Simulation summary

According to PBE, Nd2Te3 (Pnma) has a volume of the unit cell of 659.8 Å³ and a number of formula units Z of 4.

At the rSCAN level, SnGeSSe (R3m) shows a volume of the unit cell (hexagonal axes) of 294.4 Å³, a number of formula units Z of 3 and a volume per atom of 24.54 Å³.